First-principles data

| formula | space group | case | method | remark | result |
|---|---|---|---|---|---|
| Zn₂SiO₅ | No. 44 | holes | HSE06 + spin-orbit coupling | The holes are so heavy that they may hop rather than move in bands, which the calculation assumes | peak τ-scaled power factor σS²/τ at room temperature 8.6 ×10¹⁰ W/(m K² s); peak τ-scaled power factor σS²/τ at 600 K 6.6 ×10¹⁰ W/(m K² s); peak τ-scaled power factor σS²/τ at 900 K 4.9 ×10¹⁰ W/(m K² s) |
| Pm-3m TbZn(100) on P42/nmc HfO2(001) | - | - | r2SCAN+rVV10 | - | shortest distance across the interface 2.33 Å; potential step due to the interface dipole -1.09 eV |